DFT results

According to r2SCAN, quasi-harmonic to first order, at constant pressure, with the electrons' part, if any, Ni3ZnAlGe5 (space group #71) has a heat capacity at constant pressure at 300 K by r2SCAN of 244 J/(mol K).

According to r2SCAN+rVV10, Ba6AuN (space group #162) has an energy above hull of 81 meV/atom, a cohesive energy of 3.10 eV/atom, a states at Fermi level of 1.04 per eV per atom, an unenhanced Sommerfeld coefficient of 19.52 mJ/(mol K²), a density of 4.30 g/cm³ and a formation energy with spin-orbit coupling of -0.357 eV/atom.

At the r2SCAN level, In5Ga4Sn (space group #8) shows a cohesive energy of 2.58 eV/atom, a states at Fermi level of 0.39 per eV per atom, an unenhanced Sommerfeld coefficient of 9.1 mJ/(mol K²), a density of 6.75 g/cm³ and a formation energy with spin-orbit coupling of 0.081 eV/atom.

According to r2SCAN+U, V3F10 (space group #51) has an energy above hull of 55 meV/atom, a states at Fermi level of 0.26 per eV per atom, an unenhanced Sommerfeld coefficient of 7.9 mJ/(mol K²) and a density of 3.40 g/cm³.

According to r2SCAN, Sr2YCu4O8 (space group Cmmm) has an energy above hull of 19 meV/atom, a cohesive energy of 4.98 eV/atom, a states at Fermi level of 0.17 per eV per atom, an unenhanced Sommerfeld coefficient of 5.9 mJ/(mol K²) and a density of 5.66 g/cm³.

According to r2SCAN, ordered Sr0.5Ca0.5Pd2Sn (space group #187) has an energy above hull of 20 meV/atom, a cohesive energy of 4.09 eV/atom, a states at Fermi level of 0.50 per eV per atom, an unenhanced Sommerfeld coefficient of 4.76 mJ/(mol K²), a density of 7.36 g/cm³ and a formation energy with spin-orbit coupling of -0.732 eV/atom.

At the r2SCAN level, ordered GaP0.4As0.6 (space group #119) shows a mean linear thermal expansion coefficient at 300 K of 5.250 10⁻⁶/K, a mean Grüneisen parameter at 300 K of 0.715, a heat capacity at constant pressure at 300 K of 45.38 J/(mol K) and an entropy at 298.15 K of 60.18 J/(mol K).

According to r2SCAN, harmonic, BaAg2O2 (space group #141) has a ratio of the lowest phonon gap's upper edge to its lower (1 if there is no gap) by r2SCAN of 1.57, a zero-point energy by r2SCAN of 36.2 meV per atom and a vibrational entropy at 298 K by r2SCAN of 184.0 J/(mol K).

According to r2SCAN, Zr4AuN2 (space group #63) has an energy above hull of 31 meV/atom, a cohesive energy of 6.46 eV/atom, a states at Fermi level of 0.41 per eV per atom, an unenhanced Sommerfeld coefficient of 6.79 mJ/(mol K²), a density of 8.72 g/cm³ and a formation energy with spin-orbit coupling of -1.366 eV/atom.

At the r2SCAN level, Y2PdIn (space group P4/mmm) shows an energy above hull of 40 meV/atom, a cohesive energy of 4.44 eV/atom, a states at Fermi level of 0.49 per eV per atom, an unenhanced Sommerfeld coefficient of 4.60 mJ/(mol K²) and a density of 6.89 g/cm³.

According to r2SCAN+U, BaNi2V2O8 (space group #148) has a vibrational entropy (50 K) of 20 J/(mol K), a vibrational entropy (100 K) of 69 J/(mol K), a vibrational entropy (200 K) of 174 J/(mol K), a vibrational entropy (298 K) of 263 J/(mol K), a vibrational entropy (600 K) of 454 J/(mol K) and a vibrational entropy (1000 K) of 610 J/(mol K).

According to r2SCAN, CrRh5 (space group #65) has an energy above hull of 1 meV/atom, a cohesive energy of 5.22 eV/atom, a states at Fermi level of 0.97 per eV per atom, an unenhanced Sommerfeld coefficient of 13.68 mJ/(mol K²) and a density of 11.52 g/cm³.

According to PBEsol+DMFT, the Ti8C2N(001) surface (space group #12) (t_film = 9.0 Å) has an electronic heat capacity coefficient γ of 47.87 mJ/(mol K²).

At the r2SCAN+rVV10 level, non-crystalline Ti0.1Te0.9O2 (remark: a learned potential made the glass) shows a vibrational entropy at 300 K of 2.87 k_B per atom and a zero-point energy of 62.3 meV/atom.

At the r2SCAN level, ScWN3 (space group #11) shows a lowest optical phonon at the zone centre (negative if imaginary) of 80.31 cm⁻¹, a mean linear thermal expansion coefficient at 300 K of 5.979 10⁻⁶/K, a mean Grüneisen parameter at 300 K of 0.724, a heat capacity at constant pressure at 300 K of 89.25 J/(mol K) and an entropy at 298.15 K of 88.70 J/(mol K).

According to r2SCAN, BaRh2Si (space group #59) has an energy above hull of 57 meV/atom, a cohesive energy of 5.06 eV/atom, a states at Fermi level of 0.35 per eV per atom, an unenhanced Sommerfeld coefficient of 3.28 mJ/(mol K²) and a density of 7.34 g/cm³.

According to PBEsol, ScZrRh2 (space group Fm-3m) has a lowest optical phonon at the zone centre (negative if imaginary) of 125.2 cm⁻¹, a mean linear thermal expansion coefficient at 300 K of 9.595 10⁻⁶/K, a mean Grüneisen parameter at 300 K of 1.998, a heat capacity at constant pressure at 300 K of 98.84 J/(mol K) and an entropy at 298.15 K of 145.44 J/(mol K).

According to r2SCAN+rVV10, NbP2S6 (space group #1) has an isochoric heat capacity (50 K) of 42.3 J/(mol K), an isochoric heat capacity (100 K) of 99.9 J/(mol K), an isochoric heat capacity (200 K) of 162.0 J/(mol K), an isochoric heat capacity (298 K) of 189.9 J/(mol K), an isochoric heat capacity (600 K) of 214.2 J/(mol K) and an isochoric heat capacity (1000 K) of 220.5 J/(mol K).

According to PBEsol+DMFT, Ir8Ni (space group #139) (under 15 GPa) has an electronic heat capacity coefficient γ of 23.787 mJ/(mol K²).

According to r2SCAN, Co2Ge (space group P4/nmm) has an energy above hull of 145 meV/atom, a cohesive energy of 4.37 eV/atom, a states at Fermi level of 0.70 per eV per atom, an unenhanced Sommerfeld coefficient of 4.98 mJ/(mol K²) and a density of 8.61 g/cm³. In experiments on Co2Ge (hexagonal, P63/mmc), the density is 8.91 g/cm³ (theoretical).

According to r2SCAN+rVV10, Rh2AsTe (space group #99) has an energy above hull of 149 meV/atom, a cohesive energy of 4.68 eV/atom, a states at Fermi level of 0.32 per eV per atom, an unenhanced Sommerfeld coefficient of 3.00 mJ/(mol K²), a density of 7.79 g/cm³ and a formation energy with spin-orbit coupling of -0.367 eV/atom.

According to r2SCAN+U, Ba3Co3(TeO6)(PO4)2 (space group #150) has an isochoric heat capacity (50 K) of 101 J/(mol K), an isochoric heat capacity (100 K) of 212 J/(mol K), an isochoric heat capacity (200 K) of 343 J/(mol K), an isochoric heat capacity (298 K) of 421 J/(mol K), an isochoric heat capacity (600 K) of 518 J/(mol K) and an isochoric heat capacity (1000 K) of 552 J/(mol K).

At the PBEsol level, Sc6B2InSn (space group Fm-3m) shows a mean linear thermal expansion coefficient at 300 K of 9.083 10⁻⁶/K, a mean Grüneisen parameter at 300 K of 1.254, a heat capacity at constant pressure at 300 K of 224.8 J/(mol K) and an entropy at 298.15 K of 289.7 J/(mol K).

At the r2SCAN level, Ti5Ni2Ge (space group #140) shows an energy above hull of 69 meV/atom, a cohesive energy of 4.96 eV/atom, a states at Fermi level of 0.95 per eV per atom, an unenhanced Sommerfeld coefficient of 17.84 mJ/(mol K²) and a density of 5.91 g/cm³.